First-principles data

We ran rev-vdW-DF2 on NF3 in I-43m and found that its unit cell volume (32 atoms) is 584.3 Å³ and its volume per atom is 18.26 Å³.